First-principles data

1. YNb0.75Ta0.25O4 (space group C2/c), substitutionally disordered alloy: r²SCAN energy of formation -3.5 eV per atom
2. PuTlKBr6 (space group P-31c): HSE calculated least direct gap 1.62 eV
3. V3C (space group Pnma): r²SCAN colour CIELAB (L*) 80, colour CIELAB (a*) 1, colour CIELAB (b*) 0.00, colour CIELAB (C*) 1
4. SbTeSe (space group C2/m): Meep, on r2SCAN+rVV10 wire-grid extinction ratio at 193 nm 9.5 dB, wire-grid transmittance at 193 nm 22 %
5. AuRbI4O12 (space group C2), Sn_{I} (site 1 of 2), 1/8 substitution: GGA-PBEsol (remark: doubtful) net spin moment of the cell 0.108 μB, largest spin moment on one atom 0.018 μB
6. SnIn3Ir2Ba2 (space group Cm): r²SCAN elastic constant (C46) 0.6 GPa
7. ScLa4 (space group R-3m), under an applied pressure of 1 GPa: HSE03 density of states within about 0.2 eV of the Fermi level 1.241 states/eV per atom
8. CuK4CsO2S (space group P4/mmm), using the RbK4CuO2S cell parameters: GGA-PBEsol lowest optical phonon at the zone centre (negative if imaginary) 46.03 cm⁻¹
9. Pt3MnO6 (space group Cmmm): r2SCAN+U hole mass (along c) 0.28 m_e, hole mass (along b) 34 m_e
10. CdTbCsTe3 (space group Cmcm): r2SCAN+rVV10 rms displacement along one axis at 298 K (Cs) 0.161 Å, rms displacement along one axis at 298 K (Tb) 0.116 Å, rms displacement along one axis at 298 K (Cd) 0.134 Å, rms displacement along one axis at 298 K (Te) 0.118 Å
11. Hf2GaN (space group P63/mmc), +1.5% uniaxial strain along [1-100], other dimensions held: HSE calculated band gap 0.0 eV
12. Pu(HPO3)2 (space group P-3m1): r2SCAN+rVV10 shifted to the HSE06 gap refractive index at long wavelengths 1.72, electronic permittivity 2.95, refractive index at 589 nm 1.74, birefringence at long wavelengths 0.106, birefringence at 589 nm 0.118, Abbe number 36
13. NiKPO4 (space group Pna21): r2SCAN+U bulk modulus 59 GPa
14. AgC5O3NH4S (space group C2): r2SCAN+rVV10 nearest neighbours (C–H) 1.08 Å, nearest neighbours (C–N) 1.34 Å, nearest neighbours (C–C) 1.38 Å, nearest neighbours (O–S) 1.46 Å, nearest neighbours (Ag–N) 2.14 Å, nearest neighbours (Ag–O) 2.34 Å
15. ZnPtY2 (space group Amm2): r²SCAN elastic constant (C11) 122 GPa, elastic constant (C12) 67.6 GPa, elastic constant (C13) 71.8 GPa, elastic constant (C22) 104 GPa, elastic constant (C23) 68.5 GPa, elastic constant (C33) 120 GPa
16. FeBi2F8 (space group C2/m): r2SCAN+U+rVV10 energy of formation -2.6 eV per atom